{"formula": "Cr2S2Se", "case": "atomically thin sheet, parallel bilayer, S-on-Cr stacking", "xc": "PBE+D3(BJ)", "magnetic moment per atom [μB per atom]": 0.89}
{"formula": "β-LiAl", "xc": "optB86b-vdW", "volume per atom [Å3/atom]": 16.1}
{"formula": "Ag2ZnTeI2", "sg": "Imm2, orthorhombic", "xc": "r²SCAN+rVV10", "ΔE_f [eV/atom]": -0.33}
{"formula": "zincblende BAs", "xc": "GW (G0W0 from LDA)", "calculated band gap [eV]": 1.86, "experiment": "band gap = 1.81 eV (cubic)"}